DFT results

## Ge1 Os1 Si1 Y1 [No. 11]
r²SCAN results
mean Bader charge (Y): 1.72 e
mean Bader charge (Os): -1.96 e
mean Bader charge (Ge): -0.75 e
mean Bader charge (Si): 1.00 e

## Cd2 Np1 O6 Y1 [No. 146]
r²SCAN+U results
mean Bader charge (Y): 2.26 e
mean Bader charge (Cd): 1.29 e
mean Bader charge (Np): 2.71 e
mean Bader charge (O): -1.26 e

## Fe12 Mn17 [No. 217]
r²SCAN results
mean Bader charge (Mn): 0.24 e
mean Bader charge (Fe): -0.35 e

## Ca2 P2 S6 [No. 14]
r²SCAN results
mean Bader charge (Ca): 1.57 e
mean Bader charge (P): 1.35 e
mean Bader charge (S): -0.98 e

## C1 Hf3 In1 N1 [No. 164]
r²SCAN results
mean Bader charge (Hf): 1.71 e
mean Bader charge (In): -0.94 e
mean Bader charge (C): -2.19 e
mean Bader charge (N): -2.02 e

## Au1 Co3 Sc4 [No. 123]
r²SCAN results
mean Bader charge (Sc): 1.50 e
mean Bader charge (Co): -1.33 e
mean Bader charge (Au): -1.98 e

## Au1 Pt1 Sn2 [No. 164]
r²SCAN results
mean Bader charge (Pt): -0.98 e
mean Bader charge (Au): -0.63 e
mean Bader charge (Sn): 0.81 e

## Ag2 Ge1 Mg1 S4 [No. 31]
r²SCAN results
mean Bader charge (Ag): 0.44 e
mean Bader charge (Mg): 1.68 e
mean Bader charge (Ge): 1.45 e
mean Bader charge (S): -1.00 e

## Ba1 Mg3 Rh1 [No. 221]
r²SCAN results
mean Bader charge (Ba): 1.06 e
mean Bader charge (Mg): 1.15 e
mean Bader charge (Rh): -4.51 e

## Cs1 Gd1 Mo2 O8 [No. 13]
r²SCAN results
mean Bader charge (Cs): 0.92 e
mean Bader charge (Gd): 2.27 e
mean Bader charge (Mo): 2.74 e
mean Bader charge (O): -1.08 e

## Ir1 Pd4 Sc5 [No. 123]
r²SCAN results
mean Bader charge (Sc): 1.61 e
mean Bader charge (Ir): -1.84 e
mean Bader charge (Pd): -1.55 e

## Bi6 Sn2 Sr5 [No. 55]
r²SCAN+rVV10 results
mean Bader charge (Sr): 1.39 e
mean Bader charge (Sn): 0.02 e
mean Bader charge (Bi): -1.16 e